First-principles data

* PdIn3Sn4 in I4/mmm, (213) surface: r²SCAN+rVV10 (remark: perhaps lowered by a distortion) surface energy σ 0.25 J/m^2
* SrNiSi2O6 in C2/c: HSE magnitude of the largest Ni magnetic moment within atomic spheres 1.74 μ_B
* CeCu2Pb2 in I4/mmm: GGA-PBEsol (remark: doubtful) density of electronic states g(E) within roughly 0.2 eV on either side of the Fermi level 2.867 states/eV per atom
* InGaUCl6 in P-31c: r²SCAN+U Ga quadrupolar coupling magnitude 3.13 MHz, highest NQR transition frequency for Ga 1.56 MHz, EFG V_zz (Cl) -4.05 ×10²¹ V/m², electric field gradient asymmetry η at the chlorine nucleus 0.71, Cl quadrupolar coupling magnitude 8.01 MHz, highest NQR transition frequency for Cl 4.33 MHz
* Li2MnSiO4 in Pmn21, (110) surface, Mn-terminated, with O beneath: r²SCAN+U shift of the outer Mn atoms toward the vacuum, relative to the slab midplane -0.21 Å
* HfCr4Al in F-43m: r²SCAN absorptive part of the interband relative permittivity at 0.5 eV 72, absorptive part of the interband relative permittivity at 0.75 eV 49, absorptive part of the interband relative permittivity at 1 eV 34, absorptive part of the interband relative permittivity at 1.25 eV 31, absorptive part of the interband relative permittivity at 1.5 eV 26, absorptive part of the interband relative permittivity at 2 eV 24
* Au8Ga2Sn in C2/m: r²SCAN mean Bader atomic volume of gold 20.9 Å3, mean Bader atomic volume of gallium 13.3 Å3, mean Bader atomic volume of tin 18.8 Å3
* SrZn(CO3)2 in R-3: r²SCAN E_form -2.00 eV/atom
* KScO2 in R-3m, oxygen interstitial, growth conditions giving the lowest defect formation energy: r²SCAN with HSE06 band edges (remark: further charges may be stable) defect formation energy with E_F halfway between the VBM and CBM 2.84 eV
* LaSc2S4 in Cmcm: r²SCAN mean Bader charge on lanthanum atoms 1.86 e, mean Bader charge on scandium atoms 1.79 e, mean Bader charge on sulfur atoms -1.36 e
* interface of Ge0.875Sn0.125 with Ge, coherently strained to (001)-oriented Ge: HSE06 with spin–orbit coupling calculated band gap E_g of Ge 0.716 eV
* K2UPu2Se6 in C2/m: r²SCAN+rVV10 U spin moment magnitude (with SOC) 1.89 μ_B, Pu spin moment magnitude (with SOC) 4.62 μ_B, total spin magnetic moment with spin-orbit coupling 11.58 μB per formula unit